Calculated properties

At the r²SCAN+U level, Rb4CuSi2O7 in P-1 shows a field gradient Vzz (Cu) of -4.65 ×10²¹ V/m², a field gradient's asymmetry (Cu) of 0.48, a quadrupole coupling size (Cu) of 24.7 MHz, a highest NQR line (Cu) of 12.8 MHz, a field gradient Vzz (Si) of -3.78 ×10²¹ V/m² and a field gradient's asymmetry (Si) of 0.53.

At the r²SCAN with HSE06's shift level, amorphous Al89Hf11 oxide (remark: a learned potential made the glass) shows a calculated Tauc gap of 5.975 eV and a refractive index at 633 nm of 1.724.